Simulation summary

Calculations on Ba2SiAs4 in I-42d (temperature: 300, bands: hse06, carriers: electrons, doping: 19) with r²SCAN's bands fitted to HSE06's (with spin-orbit coupling) yield an energy gap E_g of the band structure used, at the HSE06+SOC level of 1.22 eV.

Calculations on ordered In0.5Ga0.5Te in R3m (temperature: 600, bands: hse06, carriers: electrons, doping: 19) with r²SCAN's bands fitted to HSE06's (with spin-orbit coupling) yield an energy gap E_g of the band structure used, at the HSE06+SOC level of 0.65 eV.

Calculations on diantimony triselenide in C2/m (temperature: 600, bands: hse06, carriers: electrons, doping: 19) with r²SCAN's bands fitted to HSE06's (with spin-orbit coupling) yield an energy gap E_g of the band structure used, at the HSE06+SOC level of 0.75 eV.

With r²SCAN's bands fitted to HSE06's (with spin-orbit coupling), we obtain for Na2Ni3O7 in P-1 (temperature: 600, bands: hse06, carriers: holes, doping: 19) an energy gap E_g of the band structure used, at the HSE06+SOC level of 2.59 eV.

Calculations on BaZrTe3 in Pnma (temperature: 600, bands: hse06, carriers: electrons, doping: 19) with r²SCAN's bands fitted to HSE06's (with spin-orbit coupling) yield an energy gap E_g of the band structure used, at the HSE06+SOC level of 0.27 eV.

Calculations on CsCuO2 in Cmcm with r²SCAN's bands fitted to HSE06's (with spin-orbit coupling) yield an energy gap E_g of the band structure used, at the HSE06+SOC level of 2.98 eV.

With r²SCAN's bands fitted to HSE06's (with spin-orbit coupling), we obtain for ordered HgW1.5Mo0.5Se3S in P-3m1 (temperature: 600, bands: hse06, carriers: electrons, doping: 19) an energy gap E_g of the band structure used, at the HSE06+SOC level of 0.67 eV.

With r²SCAN's bands fitted to HSE06's (with spin-orbit coupling), we obtain for Pb2HfSe4 in Pbam (temperature: 900, bands: hse06, carriers: electrons, doping: 19) an energy gap E_g of the band structure used, at the HSE06+SOC level of 1.31 eV.

Calculations on Li3Zr3TiNi4In3Pb in Cm (temperature: 300, bands: hse06, carriers: electrons, doping: 19) with r²SCAN's bands fitted to HSE06's (with spin-orbit coupling) yield an energy gap E_g of the band structure used, at the HSE06+SOC level of 0.65 eV.

With r²SCAN's bands fitted to HSE06's (with spin-orbit coupling), we obtain for CaSn4Te5 in Imm2 (temperature: 600, bands: hse06, carriers: holes, doping: 19) an energy gap E_g of the band structure used, at the HSE06+SOC level of 0.35 eV.